Calculated properties

Q: What does r²SCAN+rVV10 give for C15H15FN2OS (space group Cc)?
A: The electron band mass is 7.40 m0.

Task: estimate the DFT (r2SCAN) result for Na<sub>2</sub>Au<sub>2</sub>Zn (space group Immm).
Answer: reflectivity for light of wavelength 450 nm 59 %, reflectivity for light of wavelength 550 nm 60 %, reflectivity for light of wavelength 633 nm 70 % and reflectivity for light of wavelength 650 nm 72 %